Computed values

- Bi4O7 (space group P-1), Cl on O's site, site 2i at 0.1 0.68 0.54, in equilibrium with the phases into which the crystal would decompose: r²SCAN with HSE06 band edges (remark: further charges may be stable) formation energy with Fermi level at valence band top (charge +1) 0.71 eV, formation energy with Fermi level at valence band top (charge -1) 3.01 eV
- HfNa4Te4 (space group No. 121): r²SCAN+rVV10 energy of formation -0.98 eV/atom